First-principles data

## VMg₂O₄ (space group I4₁/amd)
r²SCAN+U results
average linear CTE at 100 K: 1.1 10⁻⁶/K
average linear CTE at 200 K: 4.8 10⁻⁶/K
average linear CTE at 300 K: 6.9 10⁻⁶/K
average linear CTE at 400 K: 8.0 10⁻⁶/K
average linear CTE at 500 K: 8.6 10⁻⁶/K
average linear CTE at 700 K: 9.2 10⁻⁶/K